Simulation summary

## Al2PAs [Cm]
GFN1-xTB (tight binding) results
volume of the conventional unit cell: 343.2 Å³
number of formula units Z: 4
volume per atom: 21.45 Å³

## CsOH·6H2O [Pmm2]
r2SCAN+rVV10 results
volume of the conventional unit cell (21 atoms): 174.3 Å³

## Hf4Co2Ni2SiGe7 [Cm]
HSE06 results
volume of the conventional unit cell: 485.2 Å³
number of atoms in the cell: 32

## BaGa4Al3 [P4/mmm]
PET-OMat-S (machine-learned potential) results
volume of the conventional unit cell: 177.3 Å³
number of formula units Z: 1

## Sc3Co2Al [Fd-3m]
r2SCAN results
volume of the conventional unit cell: 1625 Å³
number of formula units Z: 16

## La3CrAl3Ge2 [P-62m]
r2SCAN results
volume of the conventional unit cell (Z = 1): 206.0 Å³

## La3GaO [C2/m]
r2SCAN results
volume of the conventional unit cell (20 atoms): 582.9 Å³

## chalcopyrite ZnGeSb2
HSE06+D3 results
volume of the conventional unit cell (Z = 4): 436.5 Å³

## Bi2CdS4 [C2/m]
HSE06 results
volume of the conventional unit cell: 714.8 Å³
number of formula units Z: 4

## ZrTiN2 [C2/m]
PBEsol results
volume of the conventional unit cell: 254.9 Å³
number of atoms in the cell: 24
volume per atom: 10.62 Å³

## In2Se2S [I4_1md]
HSE06 results
volume of the conventional unit cell: 687.4 Å³
number of atoms in the cell: 20

## RbAsSeO6 [P312]
r2SCAN results
volume of the conventional unit cell: 130.0 Å³
number of formula units Z: 1

## TiVC2 [R-3m]
PBEsol results
volume of the conventional unit cell (hexagonal axes): 111.3 Å³
number of atoms in the cell: 12

## NbAu2Ag [P4/mmm]
WC results
volume of the conventional unit cell: 68.67 Å³
number of atoms in the cell: 4

## orthorhombic CuGeO3 [Pmma]
rev-vdW-DF2 results
volume of the conventional unit cell: 123.2 Å³
number of atoms in the cell: 10

## Y6AlSnC2 [Fm-3m]
r2SCAN results
volume of the conventional unit cell (40 atoms): 932.2 Å³
volume per atom: 23.31 Å³

## YLuO3 [R-3c]
SevenNet-l3i5 (machine-learned potential) results
volume of the conventional unit cell (hexagonal axes, Z = 6): 423.1 Å³

## Nb2Ge [I4/mcm]
r2SCAN results
volume of the conventional unit cell: 204.3 Å³
number of formula units Z: 4
volume per atom: 17.03 Å³

## Pt2NiAg2Cu7 [Pmmm]
PBEsol results
volume of the conventional unit cell: 153.6 Å³
number of formula units Z: 1
volume per atom: 12.80 Å³

## inverse perovskite Sc3InN
HSE06 results
volume of the conventional unit cell (Z = 1): 88.06 Å³

## ZrSSe [P-3m1]
HSE06+D3(BJ) results
volume of the conventional unit cell: 135.3 Å³
number of atoms in the cell: 6
volume per atom: 22.54 Å³

## Pt3HgIn2 [P6/mmm]
r2SCAN+rVV10 results
volume of the conventional unit cell (6 atoms): 121.9 Å³

## Ta3Nb2O11ClF [Pmmn]
r2SCAN+D4 results
volume of the conventional unit cell: 518.8 Å³
number of formula units Z: 2
volume per atom: 14.41 Å³

## Ag2SrSnSe4 [I-42m]
r2SCAN results
volume of the conventional unit cell: 433.0 Å³
number of atoms in the cell: 16
volume per atom: 27.07 Å³

## Ca4Ni4Ga [C2/m]
HSE06 results
volume of the conventional unit cell: 369.2 Å³
number of atoms in the cell: 18
volume per atom: 20.51 Å³

## TaSiC2 [P3m1]
PET-MAD-S 1.6 (machine-learned potential) results
volume of the conventional unit cell: 97.94 Å³
number of atoms in the cell: 8

## Sr2Ti2Ta3Fe4Sb5S2 [I-4m2]
r2SCAN results
volume of the conventional unit cell (Z = 2): 723.2 Å³

## LiSe2 [Pa-3]
WC results
volume of the conventional unit cell: 251.3 Å³
number of atoms in the cell: 12

## SiC [Pmm2]
r2SCAN results
volume of the conventional unit cell: 84.99 Å³
number of formula units Z: 4

## Ca2InTaO6 [P4/mmm]
PBE results
volume of the conventional unit cell: 136.4 Å³
number of formula units Z: 1
volume per atom: 13.64 Å³

## Ga4PAs3 [P3m1]
GFN1-xTB (tight binding) results
volume of the conventional unit cell: 188.7 Å³
number of atoms in the cell: 8

## Au4Co3IrTe8 [R-3m]
PBEsol results
volume of the conventional unit cell (hexagonal axes, 48 atoms): 1170 Å³
volume per atom: 24.38 Å³